CoAl₆Ge₂ (space group P6̄2c) by LAK (remark: doubtful: it includes the strain energy of another functional's geometry) -> ΔE relative to the P6̄2m ordered structure (50% unlike pairs) 189.5 meV/atom